formula  space group  case  functional  remark  result
Mg4Ag3Zn  R-3m  -  DFT-r2SCAN  -  single-crystal elastic constant C11 128 GPa; single-crystal elastic constant C12 45.1 GPa; single-crystal elastic constant C13 28.2 GPa; single-crystal elastic constant C33 145 GPa; single-crystal elastic constant C44 26.9 GPa; single-crystal elastic constant C14 -21.6 GPa
BaYMn4P4  P4/mmm  pressure: 1.5 GPa  DFT (LDA)  doubtful  mean atomic volume 15.3 Å3/atom
HfFe2Si2  Pbcm  -  DFT-r2SCAN  -  single-crystal elastic constant C11 380 GPa; single-crystal elastic constant C12 103 GPa; single-crystal elastic constant C13 64.2 GPa; single-crystal elastic constant C22 317 GPa; single-crystal elastic constant C23 73.7 GPa; single-crystal elastic constant C33 363 GPa
LaYS2F2  P4mm  -  DFT-r2SCAN  -  peak center of the strongest Raman line 256 1/cm; percent area of the most intense Raman band 30; scattering efficiency of the strongest Raman line 110 ×10⁻⁹ per cm per sr; Raman efficiency (total) 350 ×10⁻⁹ per cm per sr; directionally averaged high-frequency permittivity 5.28